{"compound": "NbMnBr₆", "space_group": "P312", "system": "u: 4.5, double counting: following, kelvin: 600", "method": "PBEsol+DMFT at 600 K with U = 4.5 eV", "magnetic ions' share of the states at the poorer edge of the gap by DMFT, taken as 0 if there is no gap or a wide band sets it [%]": 0.0}